Compound, Symmetry, Functional, Formation energy [eV atom⁻¹], experimental value
La₅Au₂Zn, I4/mcm, DFT (r2SCAN), -0.5, -
CdPt2In, Pmm2, BEEF-vdW, -0.4, -
Ba2Sr4Ca5, C2/m, DFT (r2SCAN), 0.1, -
rock salt TaC, -, DFT (PBEsol), -0.7, "formation enthalpy -144.8 kJ/mol (rock-salt, 298 K)"